Simulation summary

With DFT (r2SCAN), we obtain for Ga2HfOs in Cmcm a unit cell volume of 262.6 Å³, a number of atoms in the cell of 16 and a volume per atom of 16.41 Å³.
Calculations on La2MgOZr in P4/mmm with DFT (r2SCAN) yield a unit cell volume (5 atoms) of 122.2 Å³ and a volume per atom of 24.45 Å³.
With PET-OMAD-S (machine-learned potential), we obtain for BaSb in C2/m a cell volume (8 atoms) of 306.2 Å³.
Calculations on In8Se5S3 in P3m1 with PET-OMat-S+D3(BJ) (machine-learned potential) yield a volume of the unit cell of 448.9 Å³ and a number of formula units Z of 1.
Calculations on AsGa6NP4 in P3m1 with DFT (PBEsol) yield a conventional cell volume of 228.1 Å³, a number of atoms in the cell of 12 and a volume per atom of 19.00 Å³.
Calculations on CdMgSTe in P3m1 with DFT (LDA) yield a volume of the unit cell of 110.0 Å³, a number of formula units Z of 1 and a volume per atom of 27.49 Å³.
With DFT (r2SCAN), we obtain for Ag2GeMnTe4 in I-42m a conventional cell volume (Z = 2) of 501.9 Å³.
With DFT (PBEsol), we obtain for ordered Sr0.2Ca0.8O in C2/m a unit cell volume of 285.7 Å³ and a number of atoms in the cell of 20.
Calculations on GeMg2O6Ti in R3 with rigid-ion Morse (force field) yield a unit-cell volume (hexagonal axes, 30 atoms) of 307.3 Å³.
With DFT (PBEsol), we obtain for Cu2CdSiS4 in C2 a volume of the conventional unit cell (Z = 2) of 299.6 Å³ and a volume per atom of 18.73 Å³.
With PET-MAD-S 1.6 (machine-learned potential), we obtain for TlI3 in Pnma a unit-cell volume (Z = 4) of 653.4 Å³ and a volume per atom of 40.83 Å³.
Calculations on Co3Ni5 in P4/mmm with MACE-MPA-0 (machine-learned potential) yield a conventional cell volume of 87.64 Å³, a number of atoms in the cell of 8 and a volume per atom of 10.95 Å³.
Calculations on As2O8SrZr in C2/m with r²SCANh yield a unit cell volume of 357.8 Å³, a number of formula units Z of 2 and a volume per atom of 14.91 Å³.
Calculations on CsRbSc2Te4 in P-6m2 with PET-MAD-S 1.6 (machine-learned potential) yield a volume of the unit cell of 280.9 Å³ and a number of formula units Z of 1.
Calculations on NiO3Se in C2/m with r²SCAN+U+rVV10 yield a unit cell volume of 258.4 Å³ and a number of formula units Z of 4.
Calculations on ZnHgSeTe in R3m with PET-OMat-S (machine-learned potential) yield a unit-cell volume (hexagonal axes) of 361.7 Å³, a number of formula units Z of 3 and a volume per atom of 30.14 Å³.